Simulation summary

WMoS4 (Cm) was studied in PET-OMat-S+D3(BJ) (machine-learned potential), where its volume of the conventional unit cell equals 210.9 Å³ and its number of atoms in the cell equals 12.

TiRhAl2 (P4/mmm) was studied in r²SCAN, where its volume of the conventional unit cell (Z = 1) equals 58.87 Å³.

Ti3Nb2N5 (R-3m) was studied in PBE, where its volume of the conventional unit cell (hexagonal axes, Z = 3) equals 302.3 Å³.

Ru4Al3Sn (Pmmm) was studied in PBEsol, where its volume of the conventional unit cell equals 111.8 Å³ and its number of atoms in the cell equals 8.

Within r²SCAN, BiAlIrO6 (P-31c) is found to have a volume of the conventional unit cell (Z = 2) of 218.0 Å³.

Within r²SCAN, CePt3Al2 (P6/mmm) is found to have a volume of the conventional unit cell of 107.5 Å³ and a number of atoms in the cell of 6.

MnPO3F (P-3m1) was studied in r²SCAN+rVV10, where its volume of the conventional unit cell equals 145.6 Å³ and its number of formula units Z equals 2.

NaCdP (P4/nmm) was studied in PBEsol, where its volume of the conventional unit cell (Z = 2) equals 130.2 Å³.

BaAu2GeTe2Se2 (C2) was studied in r²SCAN+rVV10, where its volume of the conventional unit cell equals 483.0 Å³, its number of atoms in the cell equals 16 and its volume per atom equals 30.19 Å³.

Within r²SCAN, La3MnSi5 (Fdd2) is found to have a volume of the conventional unit cell of 1577 Å³ and a number of atoms in the cell of 72.

Within PBE, Ta3V2Si3 (P6_3/mcm) is found to have a volume of the conventional unit cell of 235.8 Å³ and a number of formula units Z of 2.

Within PBEsol, NiGe2 (Pnnm) is found to have a volume of the conventional unit cell (Z = 2) of 90.58 Å³.